Calculated properties

With r²SCAN+D3(BJ), we obtain for KCl (potassium chloride) a CBM effective mass of 0.45 m₀. When it is measured, the electron mass is 0.922 m_e (polaron mass, low temperature, cyclotron resonance). With DFT-PBEsol, we obtain for GeSiC2 (space group P-4m2) (+1% uniaxial strain along [001]) a CBM effective mass of 0.30 m₀. Calculations on orthorhombic ordered AlP0.25As0.75 (space group Amm2, orthorhombic) (constrained to the Ga4PAs3 lattice) with DFT-PBE yield a CBM effective mass of 0.31 m₀. Calculations on ferroelectric sodium nitrite ((010) in-plane biaxial strain of +1%, no out-of-plane cell relaxation) with DFT-PBEsol yield a CBM effective mass of 2.86 m₀. Calculations on vacancy-ordered double perovskite Cs2SnCl6 (space group Fm-3m) (-1% biaxial strain in the (001) plane) with DFT (r2SCAN) yield a CBM effective mass of 0.59 m₀. Calculations on cubic CuAg3I4 (space group P-43m, cubic) with GFN1-xTB (tight binding) yield a CBM effective mass of 0.30 m₀. Calculations on trigonal NaLiHgS2 (space group P3m1, trigonal) with DFT (r2SCAN) yield a CBM effective mass of 0.17 m₀. Calculations on monoclinic RhTeCl (space group C2/m, monoclinic) with r²SCAN+rVV10 yield a CBM effective mass of 0.54 m₀. Calculations on Na2HgS2 (space group I4/mmm) with DFT (r2SCAN) yield a CBM effective mass of 0.38 m₀. Calculations on BiI2Br (space group Immm) with r²SCAN+D4 yield a CBM effective mass of 0.18 m₀. Calculations on Pb2ZrTiO6 (space group I4mm) with DFT (r2SCAN) yield a CBM effective mass of 1.05 m₀. With DFT-PBE, we obtain for tetragonal HfZrGe2O8 (space group I-4, tetragonal) ((001) in-plane biaxial strain of +3%, no out-of-plane cell relaxation) a CBM effective mass of 0.81 m₀. With DFT-PBEsol, we obtain for half-Heusler TaFeSb a CBM effective mass of 0.34 m₀. Calculations on rhombohedral RbInO2 (space group R-3m, rhombohedral) with DFT (r2SCAN) yield a CBM effective mass of 0.31 m₀. With DFT (r2SCAN), we obtain for orthorhombic Li4GeO4 (lithium orthogermanate) (space group Cmcm, orthorhombic) a CBM effective mass of 0.59 m₀. Calculations on AlN (aluminum nitride) ((10-10) plane strained biaxially by +0.5%) with PBE+D4 yield a CBM effective mass of 0.30 m₀. Calculations on InGaAlP3 (space group P3m1) (+2.4% uniaxial strain along [0001]) with DFT-PBEsol yield a CBM effective mass of 0.11 m₀. With r²SCAN+rVV10, we obtain for orthorhombic TiGeTe4 (space group Cmc2_1, orthorhombic) a CBM effective mass of 0.63 m₀. With DFT-PBE, we obtain for CaAl2Si2-type BaMg2As2 a CBM effective mass of 0.37 m₀. Calculations on w-BN (space group P63mc) (+1.5% shear strain between [11-20] and [0001]) with AM05 yield a CBM effective mass of 0.41 m₀. Calculations on antifluorite lithium telluride (+2.4% strain applied along the [111] axis) with mBJ yield a CBM effective mass of 0.39 m₀. With DFT-PBE, we obtain for ilmenite-type zinc metagermanate (-2% strain applied along the [1-100] axis) a CBM effective mass of 0.22 m₀. Calculations on CdTe (cadmium telluride) (P = 4 GPa) with r²SCAN+rVV10 yield a CBM effective mass of 0.10 m₀. Measurements on CdTe (zincblende, F-43m) at ambient pressure find an electron mass of 0.11 m_e (300 K). With DFT-PBEsol, we obtain for ZnO (zinc oxide) ((0001) in-plane biaxial strain of +2.25%, no out-of-plane cell relaxation) a CBM effective mass of 0.13 m₀. Measurements on unstrained ZnO (hexagonal (C6v), P63mc) find an electron mass of 0.28 m_e (single crystal).